Computed values

monoclinic Cs3NpO4(OH)2·3H2O in C2/c, monoclinic | r2SCAN shifted to the HSE06 gap | onset of direct absorption at 1 per μm 4.67 eV | theoretical onset above band gap 0.83 eV | onset of direct absorption at 10 per μm 4.85 eV | direct absorption at 589 nm 0.00 per μm | efficiency of an ideal solar cell 0.5 μm thick by direct absorption 0.0 %
tetragonal RbNa3SnO4 in I41/a, tetragonal | r2SCAN shifted to the HSE06 gap | onset of direct absorption at 1 per μm 4.01 eV | theoretical onset above band gap 0.02 eV | onset of direct absorption at 10 per μm 4.45 eV | direct absorption at 589 nm 0.00 per μm | efficiency of an ideal solar cell 0.5 μm thick by direct absorption 0.0 %
In3(BF4)F2 in Cmcm | r2SCAN+rVV10 shifted to the HSE06 gap | onset of direct absorption at 1 per μm 3.08 eV | theoretical onset above band gap 0.51 eV | onset of direct absorption at 10 per μm 3.30 eV | direct absorption at 589 nm 0.00 per μm | efficiency of an ideal solar cell 0.5 μm thick by direct absorption 3.0 %
tetragonal ReTeSCl4 in I-4, tetragonal | r2SCAN+rVV10 shifted to the HSE06 gap | onset of direct absorption at 1 per μm 3.30 eV | theoretical onset above band gap 0.00 eV | onset of direct absorption at 10 per μm 3.33 eV | direct absorption at 589 nm 0.00 per μm | efficiency of an ideal solar cell 0.5 μm thick by direct absorption 2.3 %
rhombohedral Na2HfI6 in R-3, rhombohedral | r2SCAN shifted to the HSE06 gap+SOC | onset of direct absorption at 1 per μm 2.87 eV | theoretical onset above band gap 0.12 eV | onset of direct absorption at 10 per μm 3.12 eV | direct absorption at 589 nm 0.00 per μm | efficiency of an ideal solar cell 0.5 μm thick by direct absorption 6.1 %
trigonal NaSrLaF6 in P3, trigonal | r2SCAN shifted to the HSE06 gap | onset of direct absorption at 1 per μm 9.48 eV | theoretical onset above band gap 0.01 eV | onset of direct absorption at 10 per μm 9.63 eV | direct absorption at 589 nm 0.00 per μm | efficiency of an ideal solar cell 0.5 μm thick by direct absorption 0.0 %
monoclinic NH4SbCl6 in C2/c, monoclinic | r2SCAN+rVV10 shifted to the HSE06 gap | onset of direct absorption at 1 per μm 3.51 eV | theoretical onset above band gap 0.11 eV | onset of direct absorption at 10 per μm 3.76 eV | direct absorption at 589 nm 0.00 per μm | efficiency of an ideal solar cell 0.5 μm thick by direct absorption 1.2 %
triclinic C11H8Br2 in P-1, triclinic | r2SCAN+rVV10 shifted to the HSE06 gap | onset of direct absorption at 1 per μm 3.28 eV | theoretical onset above band gap 0.11 eV | onset of direct absorption at 10 per μm 3.61 eV | direct absorption at 589 nm 0.00 per μm | efficiency of an ideal solar cell 0.5 μm thick by direct absorption 2.2 %
orthorhombic AgBF4 in Cmcm, orthorhombic | r2SCAN shifted to the HSE06 gap | onset of direct absorption at 1 per μm 6.02 eV | theoretical onset above band gap 0.71 eV | onset of direct absorption at 10 per μm 9.30 eV | direct absorption at 589 nm 0.00 per μm | efficiency of an ideal solar cell 0.5 μm thick by direct absorption 0.0 %
monoclinic V2F7 in C2/c, monoclinic | r2SCAN+U shifted to the HSE06 gap | onset of direct absorption at 1 per μm 3.04 eV | theoretical onset above band gap 0.02 eV | onset of direct absorption at 10 per μm 3.06 eV | direct absorption at 589 nm 0.00 per μm | efficiency of an ideal solar cell 0.5 μm thick by direct absorption 2.1 %
monoclinic MnAl2Br2Cl6 in C2/m, monoclinic | r2SCAN+U+rVV10 shifted to the HSE06 gap | onset of direct absorption at 1 per μm 5.65 eV | theoretical onset above band gap 0.34 eV | onset of direct absorption at 10 per μm 6.39 eV | direct absorption at 589 nm 0.00 per μm | efficiency of an ideal solar cell 0.5 μm thick by direct absorption 0.0 %
SrYAlS4 in P21/m | r2SCAN shifted to the HSE06 gap | onset of direct absorption at 1 per μm 3.77 eV | theoretical onset above band gap 1.11 eV | onset of direct absorption at 10 per μm 4.22 eV | direct absorption at 589 nm 0.00 per μm | efficiency of an ideal solar cell 0.5 μm thick by direct absorption 0.9 %
monoclinic C4H6N11NaO2 in C2/c, monoclinic | r2SCAN+rVV10 shifted to the HSE06 gap | onset of direct absorption at 1 per μm 4.29 eV | theoretical onset above band gap 0.14 eV | onset of direct absorption at 10 per μm 4.36 eV | direct absorption at 589 nm 0.00 per μm | efficiency of an ideal solar cell 0.5 μm thick by direct absorption 0.0 %
PdAl2Cl8 in P21/c | r2SCAN+rVV10 shifted to the HSE06 gap | onset of direct absorption at 1 per μm 3.13 eV | theoretical onset above band gap 0.03 eV | onset of direct absorption at 10 per μm 4.12 eV | direct absorption at 589 nm 0.00 per μm | efficiency of an ideal solar cell 0.5 μm thick by direct absorption 1.7 %
tetragonal PbZnBr4 in I41/amd, tetragonal | r2SCAN shifted to the HSE06 gap+SOC | onset of direct absorption at 1 per μm 3.47 eV | theoretical onset above band gap 0.01 eV | onset of direct absorption at 10 per μm 3.58 eV | direct absorption at 589 nm 0.00 per μm | efficiency of an ideal solar cell 0.5 μm thick by direct absorption 1.4 %
rhombohedral Bi2MgMnO6 in R3, rhombohedral | r2SCAN+U shifted to the HSE06 gap | onset of direct absorption at 1 per μm 2.99 eV | theoretical onset above band gap 0.12 eV | onset of direct absorption at 10 per μm 3.40 eV | direct absorption at 589 nm 0.00 per μm | efficiency of an ideal solar cell 0.5 μm thick by direct absorption 4.3 %